At the r²SCAN level, Cu3 F4 H2 O2 (space group P21/c) shows a CV,m at 50 K of 35 J/(mol K), a CV,m at 100 K of 91 J/(mol K), a CV,m at 200 K of 160 J/(mol K), a CV,m at 298 K of 195 J/(mol K), a CV,m at 600 K of 235 J/(mol K) and a CV,m at 1000 K of 252 J/(mol K).
According to r2SCAN+rVV10, I1 La4 Rh2 (space group R-3m) has an E_hull of 39 meV per atom, a cohesive energy of 5.17 eV/atom, a N(EF) of 0.84 per eV per atom, a bare electronic specific heat coefficient γ of 13.86 mJ/(mol K²), a density ρ of 6.54 g cm⁻³ and a formation enthalpy with spin-orbit coupling of -0.875 eV/atom.
At the PET-MAD, harmonic, on a structure that the potential relaxed and DFT didn't level, Nb2 Pd1 Sn2 (space group Pbcm) shows an ω_upper/ω_lower of the lowest phonon gap (MLIP, 1 if none) of 1, a MLIP zero-point energy E_ZPE of 26.0 meV per atom and a MLIP vibrational entropy S_vib at 298 K of 187.5 J/(mol K).
At the r²SCAN level, LaMnFeSi2 (space group I-4m2) shows an E_hull of 24 meV per atom, a cohesive energy of 4.78 eV/atom, a N(EF) of 0.20 per eV per atom, a bare electronic specific heat coefficient γ of 2.35 mJ/(mol K²) and a density ρ of 5.74 g cm⁻³.
According to r²SCAN, As1 Sc4 Se3 (space group I4/mmm) has an E_hull of 11 meV per atom, a cohesive energy of 5.11 eV/atom, a N(EF) of 0.45 per eV per atom, a bare electronic specific heat coefficient γ of 8.56 mJ/(mol K²) and a density ρ of 5.00 g cm⁻³.
According to r²SCAN, TlBa2CuO5 (space group P4/mmm) has an E_hull of 67 meV per atom, a cohesive energy of 4.40 eV/atom, a N(EF) of 0.38 per eV per atom, a bare electronic specific heat coefficient γ of 8.10 mJ/(mol K²), a density ρ of 7.49 g cm⁻³ and a formation enthalpy with spin-orbit coupling of -1.695 eV/atom.
According to r²SCAN, FeSn with 5/12 of the Fe sublattice occupied by Ni (remark: it fails the test of stability) has an excess volume relative to the pure elements of -8.01 %, a formation energy of -0.0593 eV/atom and a ΔE vs. competing phases of 0.060 eV/atom.
At the PBEsol+DMFT at 600 K with a fixed double counting level, Ga2 Mn9 Si1 Ti6 (space group P6322) (double counting: fixed, bands: pbesol, kelvin: 600) shows a percentage of magnetic-ion-derived states at the poorer edge of the DMFT gap Eg, reported as 0 if Eg is zero or set by a wide band of 0.00 % and an electronic heat capacity coefficient by DMFT of 52 mJ/(mol K²).
According to r²SCAN, Au1 Nb6 Ru1 (space group Pm-3) has an E_hull of 0.0 meV per atom, a cohesive energy of 6.24 eV/atom, a N(EF) of 0.62 per eV per atom, a bare electronic specific heat coefficient γ of 11.68 mJ/(mol K²), a density ρ of 10.23 g cm⁻³ and a formation enthalpy with spin-orbit coupling of -0.217 eV/atom.
According to r²SCAN, In11 Ir6 La5 (space group Cmmm) has an E_hull of 0.0 meV per atom, a cohesive energy of 4.72 eV/atom, a N(EF) of 0.42 per eV per atom, a bare electronic specific heat coefficient γ of 21.8 mJ/(mol K²), a density ρ of 10.12 g cm⁻³ and a formation enthalpy with spin-orbit coupling of -0.673 eV/atom.
At the PBEsol+DMFT level, the (11-20) face of Ag1 Ni1 Pt2 (space group R-3m) (4.1 Å thick film) shows a γ of 78.12 mJ/(mol K²).
At the r²SCAN level, Ir3 Ru5 (space group Cmmm) shows an E_hull of 51 meV per atom, a cohesive energy of 6.61 eV/atom, a N(EF) of 0.86 per eV per atom, a bare electronic specific heat coefficient γ of 16.16 mJ/(mol K²), a density ρ of 16.31 g cm⁻³ and a formation enthalpy with spin-orbit coupling of -0.010 eV/atom.
According to r2SCAN+U, mikasaite (iron(III) sulfate) (Fe2(SO4)3) has a CV,m at 50 K of 46 J/(mol K), a CV,m at 100 K of 117 J/(mol K), a CV,m at 200 K of 211 J/(mol K), a CV,m at 298 K of 270 J/(mol K), a CV,m at 600 K of 360 J/(mol K) and a CV,m at 1000 K of 398 J/(mol K). As measured, it has a heat capacity of 265 J/(mol K) (298.15 K).
According to r²SCAN, Ba3 Lu2 O9 Os1 (space group P-3m1) has an E_hull of 0.0 meV per atom, a cohesive energy of 6.16 eV/atom, a N(EF) of 0.40 per eV per atom, a bare electronic specific heat coefficient γ of 14.2 mJ/(mol K²), a density ρ of 8.17 g cm⁻³ and a formation enthalpy with spin-orbit coupling of -2.929 eV/atom.
At the PBEsol+DMFT level, Co1 Ni1 Si2 Ti2 (space group R3m) ((0001) biaxial strain, ε∥ = +3%, ε⊥ = 0) shows a γ of 13.140 mJ/(mol K²).
At the r2SCAN+U level, Ba3NiIr2O9 (space group P63/mmc) shows a CV,m at 50 K of 75 J/(mol K), a CV,m at 100 K of 164 J/(mol K), a CV,m at 200 K of 264 J/(mol K), a CV,m at 298 K of 310 J/(mol K), a CV,m at 600 K of 356 J/(mol K) and a CV,m at 1000 K of 368 J/(mol K).
At the PBEsol+DMFT level, S4 Ta1 V1 (space group P-1) shows a γ of 21.660 mJ/(mol K²).
According to r2SCAN+rVV10, Ba4SiSeI2 (space group P2/m) has an E_hull of 11 meV per atom, a cohesive energy of 4.01 eV/atom, a N(EF) of 0.05 per eV per atom, a bare electronic specific heat coefficient γ of 0.96 mJ/(mol K²), a density ρ of 4.55 g cm⁻³ and a formation enthalpy with spin-orbit coupling of -1.592 eV/atom.
At the r²SCAN level, Eu1 H5 Rh1 (space group P212121) shows an E_hull of 0.0 meV per atom, a cohesive energy of 3.27 eV/atom, a N(EF) of 0.12 per eV per atom, a bare electronic specific heat coefficient γ of 1.96 mJ/(mol K²) and a density ρ of 6.29 g cm⁻³.
According to PBEsol+DMFT, C4 Nb1 W3 (space group Fmm2) has a γ of 6.168 mJ/(mol K²).
According to harmonic phonons (r2SCAN+U, with PBEsol+U's Born charges), Cu2 Ni1 O5 Si1 (space group C2/m) has a r2SCAN+U vibrational entropy S_vib at 298 K of 159.3 J/(mol K), a CV at 298 K (harmonic, r²SCAN+U) of 161.1 J/(mol K), a wavenumber of the softest cell-doubling mode from r²SCAN+U (negative when imaginary) of 57 cm⁻¹, an ω_upper/ω_lower of the lowest-lying phonon gap (r2SCAN+U, 1 if none) of 1.28, a r2SCAN+U maximum zone-center phonon frequency without the nonanalytic correction of 970 cm⁻¹ and a wavenumber of the largest imaginary mode at the r²SCAN+U level (written as negative, 0 if absent) of 0 cm⁻¹.
At the PBEsol+DMFT level, Ta2VFe (space group P4/mmm) shows a γ of 8.096 mJ/(mol K²).
According to r2SCAN+U, Cr1 O6 Os1 Sr2 (space group R-3) has a vibrational entropy S_vib at T = 50 K of 13 J/(mol K), a vibrational entropy S_vib at T = 100 K of 55 J/(mol K), a vibrational entropy S_vib at T = 200 K of 142 J/(mol K), a vibrational entropy S_vib at T = 298 K of 214 J/(mol K), a vibrational entropy S_vib at T = 600 K of 367 J/(mol K) and a vibrational entropy S_vib at T = 1000 K of 489 J/(mol K).
According to r²SCAN, Au1 Ge4 Rh2 (space group R-3m) has an E_hull of 93 meV per atom, a cohesive energy of 4.49 eV/atom, a N(EF) of 0.41 per eV per atom, a bare electronic specific heat coefficient γ of 6.72 mJ/(mol K²), a density ρ of 9.52 g cm⁻³ and a formation enthalpy with spin-orbit coupling of -0.235 eV/atom.
According to GGA-PBEsol, La1 Rb1 Se2 (space group R-3m) has a minimum optical phonon frequency ω_min at the Γ point (imaginary modes negative) of 66.36 cm⁻¹, an αV/3 (300 K) of 16.07 ×10⁻⁶ K⁻¹, a Grüneisen parameter at room temperature of 1.355, an isobaric heat capacity at room temperature of 99.40 J/(mol K) and a S_298.15 of 177.12 J/(mol K).
At the PET-OMAD-S (machine-learned potential) level, ordered ZrSiSe0.25S0.75 (space group I4mm) shows an αV/3 (300 K) of 8.787 ×10⁻⁶ K⁻¹, a Grüneisen parameter at room temperature of 1.513, an isobaric heat capacity at room temperature of 67.38 J/(mol K) and a S_298.15 of 73.35 J/(mol K).
At the r²SCAN level, Li8SnO6 (space group R-3) shows a vibrational entropy S_vib at T = 50 K of 4 J/(mol K), a vibrational entropy S_vib at T = 100 K of 32 J/(mol K), a vibrational entropy S_vib at T = 200 K of 120 J/(mol K), a vibrational entropy S_vib at T = 298 K of 213 J/(mol K), a vibrational entropy S_vib at T = 600 K of 430 J/(mol K) and a vibrational entropy S_vib at T = 1000 K of 610 J/(mol K).
At the r²SCAN level, Cs2Pt3O8 (space group C2/m) shows a vibrational entropy S_vib at T = 50 K of 46 J/(mol K), a vibrational entropy S_vib at T = 100 K of 109 J/(mol K), a vibrational entropy S_vib at T = 200 K of 218 J/(mol K), a vibrational entropy S_vib at T = 298 K of 309 J/(mol K), a vibrational entropy S_vib at T = 600 K of 506 J/(mol K) and a vibrational entropy S_vib at T = 1000 K of 663 J/(mol K).
At the r²SCAN level, Sc1 Y6 Zn2 (space group C2/m) shows an E_hull of 67 meV per atom, a cohesive energy of 3.64 eV/atom, a N(EF) of 0.84 per eV per atom, a bare electronic specific heat coefficient γ of 17.73 mJ/(mol K²) and a density ρ of 4.77 g cm⁻³.
At the r²SCAN level, Ac1 La1 Sn6 (space group P4/mmm) shows an E_hull of 8 meV per atom, a cohesive energy of 3.90 eV/atom, a N(EF) of 0.66 per eV per atom, a bare electronic specific heat coefficient γ of 12.48 mJ/(mol K²), a density ρ of 7.81 g cm⁻³ and a formation enthalpy with spin-orbit coupling of -0.526 eV/atom.
At the a learned potential, harmonic, on a structure that the potential relaxed and DFT didn't level, C1 Ho2 N2 O2 (space group P-3m1) shows an ω_upper/ω_lower of the lowest phonon gap (MLIP, 1 if none) of 1.14, a MLIP zero-point energy E_ZPE of 83.7 meV per atom and a MLIP vibrational entropy S_vib at 298 K of 138.6 J/(mol K).
According to PBEsol+DMFT, manganese aluminum (MnAl) (space group Pm-3m) has a γ of 43.44 mJ/(mol K²).